First-principles data

Task: estimate the DFT-r2SCAN result for Ga3Cu2Hf2 (Cmcm, No. 63).
Answer: first-neighbor distance r(Cu–Ga) 2.37 Å and first-neighbor distance r(Hf–Ga) 2.83 Å